First-principles data

Q: What does r²SCAN give for lead hydroxyiodide (Pb(OH)I) (C2/m)?
A: The net magnetic moment is 0.00 μB/atom.

Q: What does PBEsol give for RuIr4PtBe4 (P4/mmm)?
A: The net magnetic moment is 0.00 μB/atom.

Q: What does r2SCAN+U give for sodium trivanadate (NaV3O8) (P2/c)?
A: The net magnetic moment is 0.00 μB/atom.

Q: What does r²SCAN give for Dy2GaGe2 (Immm) (remark: 4f moments left out)?
A: The net magnetic moment is 0.00 μB/atom.